Compound, Space group, Case, Functional, Remark, Result
Ba2YV3O11, P21/c, -, r2SCAN, -, energy above hull 8 meV/atom; cohesive energy 6.27 eV/atom; density 4.48 g/cm³
monoclinic sodium holmium chloride Na₃HoCl₆, "P2₁/c, no. 14", -, r2SCAN+rVV10, -, nearest neighbours (Ho–Cl) 2.60 Å; nearest neighbours (Na–Cl) 2.69 Å
monoclinic hafnium tin platinum selenide HfSnPt₂Se₈, "P2/m, no. 10", +1.2% uniaxial strain parallel to [100], rVV10, without LO-TO splitting, top optical phonon 217 cm⁻¹
Eu2TlIn3, P3m1, -, r2SCAN, -, "electrons per atom (filled shells, Eu 5d) 1.6; band centre from the Fermi level (filled shells, Eu 5d) -2.86 eV; electrons per atom (filled shells, Eu 4f) 6.9; band centre from the Fermi level (filled shells, Eu 4f) -0.40 eV; electrons per atom (filled shells, Tl 6s) 1.2; band centre from the Fermi level (filled shells, Tl 6s) -7.13 eV"
orthorhombic scandium magnesium carbide Sc₃MgC, "Pmmm, no. 47", -, r2SCAN, -, states at the Fermi level 0.45 per eV per atom
ErMg (100)/ScAlN₂ (010) [wurtzite (10-10)], -, -, r2SCAN+rVV10, -, shortest distance across 2.23 Å; interface dipole 1.42 eV
trigonal cesium erbium tantalum bromide CsErTa₆Br₁₈, "P-31c, no. 163", -, r2SCAN+rVV10, -, distance to the next valence band 0.12 eV
orthorhombic scandium zirconium selenide Sc₂ZrSe₄, "Cmmm, no. 65", -, MS1, -, theoretical band gap 0.00 eV
monoclinic bismuth gallium aluminum oxide BiGaAl₂O₆, "C2/c, no. 15", -, r2SCAN, -, r2SCAN gap without the coupling 3.22 eV
Ba2Pb2Ti3O10, Fmm2, -, r2SCAN, -, energy of formation -2.87 eV per atom
monoclinic calcium hafnium vanadium oxide Ca₂HfVO₆, "P2₁/c, no. 14", -, r2SCAN+U, -, magnetisation 0.099 T
Nb3Si2, P4/mbm, dilute B solute on Si's site, r2SCAN, with a chemical potential of -0.3 eV for the replaced atom, heat of solution from its element 0.13 eV
hexagonal Gd₃WO₆(BO₃), "P6₃, no. 173", -, r2SCAN, -, mean phonon frequency (Gd) 133 cm-1; mean phonon frequency (W) 200 cm-1; mean phonon frequency (B) 915 cm-1; mean phonon frequency (O) 458 cm-1
monoclinic zirconium tetraiodide, "C2/c, no. 15", -, r2SCAN+rVV10, -, electron density of states mass 2.7 m_e; effective density of conduction states at 300 K 1.1e+20 per cm³; distance to the next conduction band 0.00 eV; hole mass 2.2 m_e; hole density of states mass 4.0 m_e; effective density of valence states at 300 K 2e+20 per cm³
orthorhombic vanadium germanide V₅Ge, "Cmmm, no. 65", -, r2SCAN, -, nearest neighbours (V–V) 2.53 Å; nearest neighbours (V–Ge) 2.60 Å
orthorhombic francium cesium platinum hydride FrCsPtH₂, "Cmcm, no. 63", -, PET-MAD-S 1.6 (machine-learned potential), doubtful: it relaxed to a cell whose proportions differ from the given one's by over 8%, bulk modulus 8 GPa